{"compound": "CuSnSr", "space_group": "P-6m2", "system": "119Sn Mössbauer spectrum", "method": "r²SCAN", "Sn Mössbauer shift δ (w.r.t. CaSnO3 or SnO2) [mm/s]": 1.92, "electric quadrupole splitting at the tin nucleus [mm/s]": -1.16, "Sn-site Vzz [×10²¹ V/m²]": 13.9, "tin electric field gradient (EFG) asymmetry parameter": 0.00}
{"compound": "BiInSnSr", "space_group": "Pmmm", "system": "119Sn Mössbauer spectrum", "method": "r²SCAN+rVV10", "Sn Mössbauer shift δ (w.r.t. CaSnO3 or SnO2) [mm/s]": 2.65, "electric quadrupole splitting at the tin nucleus [mm/s]": 1.51, "Sn-site Vzz [×10²¹ V/m²]": -16.5, "tin electric field gradient (EFG) asymmetry parameter": 0.82}
{"compound": "AuPSe3Sn", "space_group": "P-1", "system": "119Sn Mössbauer spectrum", "method": "r²SCAN+rVV10", "Sn Mössbauer shift δ (w.r.t. CaSnO3 or SnO2) [mm/s]": 3.23, "electric quadrupole splitting at the tin nucleus [mm/s]": 0.96, "Sn-site Vzz [×10²¹ V/m²]": -11.3, "tin electric field gradient (EFG) asymmetry parameter": 0.36}
{"compound": "NSnZr3", "space_group": "Cmcm", "system": "119Sn Mössbauer spectrum", "method": "r²SCAN", "Sn Mössbauer shift δ (w.r.t. CaSnO3 or SnO2) [mm/s]": 1.72, "electric quadrupole splitting at the tin nucleus [mm/s]": -1.17, "Sn-site Vzz [×10²¹ V/m²]": 13.4, "tin electric field gradient (EFG) asymmetry parameter": 0.58}